First-principles data

According to r2SCAN, Mg8B5N10I (#74) has a minimum boron–nitrogen bond distance d_min of 1.33 Å, a minimum magnesium–nitrogen bond distance d_min of 2.04 Å and a minimum magnesium–iodine bond distance d_min of 2.88 Å.
At the r2SCAN level, AgMg4 (#166) shows a minimum magnesium–silver bond distance d_min of 2.89 Å and a nearest-neighbour Mg–Mg distance of 3.13 Å.
At the r2SCAN level, BiPt4Sr (#216) shows a nearest-neighbour Pt–Pt distance of 2.74 Å, a minimum platinum–bismuth bond distance d_min of 3.21 Å and a minimum strontium–platinum bond distance d_min of 3.22 Å.
At the r²SCAN+rVV10 level, Sc3Na3TeSe8 (#166) shows a minimum scandium–selenium bond distance d_min of 2.71 Å, a minimum tellurium–selenium bond distance d_min of 2.79 Å and a minimum sodium–selenium bond distance d_min of 2.96 Å.